silicon (Si), point defect $\mathrm{Sn_{Si}}$ by HSE → total spin moment for q = 0 0 Bohr magnetons
orthorhombic Ni$_4$O$_5$Zn [Immm, orthorhombic], temp. 600 K by r2SCAN+U → phononic part of the thermal conductivity for heat flow along the crystallographic a axis 11 W m⁻¹ K⁻¹, κ$_{lat}$ (b axis) 10 W m⁻¹ K⁻¹, lattice thermal conductivity along the c axis 9.4 W m⁻¹ K⁻¹
rhombohedral AlAuY$_4$Zn$_2$ [R$\bar{3}$m, rhombohedral] by r²SCAN → elastic constant C$_{11}$ 129 GPa, elastic constant C$_{12}$ 47.7 GPa, elastic constant C$_{13}$ 39.5 GPa, elastic constant C$_{33}$ 140 GPa, elastic constant C$_{44}$ 34.0 GPa, elastic constant C$_{14}$ -13.1 GPa
tetragonal CaGe$_6$Ir$_4$ [I$\bar{4}$2m, tetragonal] by r²SCAN → average Bader volume of Ca 12.9 Å³, average Bader volume of Ir 20.7 Å³, average Bader volume of Ge 16.6 Å³